Computed values

* WMoFeB2 (Imm2): DFT (r2SCAN) compression modulus 301 GPa
* ScRuAl5 (P4/mmm): DFT (r2SCAN) compression modulus 109 GPa
* ordered YSb0.75P0.25 (Cmmm): r²SCAN+rVV10 compression modulus 71 GPa
* Ca4AgZn (P4/mmm): DFT (r2SCAN) compression modulus 27 GPa
* Ti5CuSb3 (P6_3/mcm): r²SCAN+rVV10 compression modulus 133 GPa
* Ba2GeTe2Se2 (P2_1/m): DFT (r2SCAN) compression modulus 27 GPa
* ScRuIrAl (F-43m): DFT (r2SCAN) compression modulus 196 GPa
* Sc2GaC (R3m): DFT (PBEsol) compression modulus 92 GPa
* Hf3NiAu2Al3 (P-62m): DFT (r2SCAN) compression modulus 155 GPa
* Ti3O3N2 (Cm): DFT (r2SCAN) compression modulus 204 GPa
* Be16BC7 (P4/mmm): DFT (r2SCAN) compression modulus 198 GPa
* CoInF6 (P-1): r²SCAN+U compression modulus 29 GPa